{"compound": "Rh2SnAs", "space_group": "P21/m", "method": "r2SCAN meta-GGA", "E_form [eV/atom]": -0.5}
{"compound": "Cu2CdSnSeS3", "space_group": "Cm", "method": "r2SCAN meta-GGA", "E_form [eV/atom]": -0.5}
{"compound": "KBa2F6", "space_group": "Immm", "method": "r2SCAN meta-GGA", "E_form [eV/atom]": -3.4}
{"compound": "La5Sn2O12", "space_group": "C2/m", "method": "r2SCAN meta-GGA", "E_form [eV/atom]": -3.0}
{"compound": "EuNp(PO4)2", "space_group": "P-1", "method": "r2SCAN meta-GGA", "E_form [eV/atom]": -3.1}
{"compound": "Au2Cu3In", "space_group": "P-62m", "method": "PET-MAD-S 1.6 (machine-learned potential)", "E_form [eV/atom]": 0.0}
{"compound": "Hg5ZnSe2Te4", "space_group": "P3m1", "method": "r2SCAN meta-GGA", "E_form [eV/atom]": -0.3}
{"compound": "Pb2ReO5", "space_group": "P2/c", "method": "r2SCAN meta-GGA", "E_form [eV/atom]": -1.5}
{"compound": "FeGa", "space_group": "R-3m", "method": "r2SCAN meta-GGA", "E_form [eV/atom]": -0.1}
{"compound": "Hf5CoZn4", "space_group": "P4/mmm", "method": "r2SCAN+rVV10", "remark": "doubtful: it includes the strain energy of another functional's geometry", "E_form [eV/atom]": -0.2}
{"compound": "Ba2Ta2Se2OF2", "space_group": "I4/mmm", "method": "GAM", "E_form [eV/atom]": -1.7}
{"compound": "Ba3Sr2V3O13", "space_group": "P-3", "method": "r2SCAN meta-GGA", "E_form [eV/atom]": -3.1}
{"compound": "CuZn2AlS4", "space_group": "I-42m", "method": "r2SCAN+rVV10", "E_form [eV/atom]": -1.0}
{"compound": "Ti4Au2SiC2", "space_group": "R3m", "method": "r2SCAN meta-GGA", "E_form [eV/atom]": -0.7}
{"compound": "ZrPtGe4", "space_group": "P2/m", "method": "r2SCAN meta-GGA", "remark": "doubtful: it relaxed to a cell whose proportions differ from the given one's by over 8%", "E_form [eV/atom]": -0.1}
{"compound": "Tl6ICl5", "space_group": "C2/m", "method": "r2SCAN+rVV10", "E_form [eV/atom]": -1.1}
{"compound": "HfZr2Ir3", "space_group": "Immm", "method": "r2SCAN meta-GGA", "E_form [eV/atom]": -1.0}
{"compound": "TlPbGeTe3", "space_group": "P21/m", "method": "r2SCAN+rVV10", "E_form [eV/atom]": -0.2}
{"compound": "Si2Se", "space_group": "Cmcm", "method": "r2SCAN+rVV10", "E_form [eV/atom]": -0.2}
{"compound": "BaIn2ZrSe6", "space_group": "C2/m", "method": "r2SCAN meta-GGA", "E_form [eV/atom]": -1.3}
{"compound": "LiSc2Ni", "space_group": "P4/mmm", "method": "r2SCAN meta-GGA", "E_form [eV/atom]": -0.2}
{"compound": "Cs2TcICl5", "space_group": "I4mm", "method": "r2SCAN+rVV10", "E_form [eV/atom]": -1.6}
{"compound": "Ru8GaGe2", "space_group": "Immm", "method": "PET-OMat-S (machine-learned potential)", "E_form [eV/atom]": 0.1}
{"compound": "CaCdO2", "space_group": "P4/nmm", "method": "HSE06 hybrid DFT", "remark": "doubtful: it includes the strain energy of another functional's geometry", "E_form [eV/atom]": -2.0}